Computed values

| Compound | Symmetry | Method | Result |
|---|---|---|---|
| Ni-Pt compound Ni4Pt7 | #2 | r²SCAN | total magnetic moment per atom 0.57 μB per atom |
| Y-Pd-Ga compound YPd2Ga5 | #71 | r²SCAN | heat of formation -0.57 eV/atom |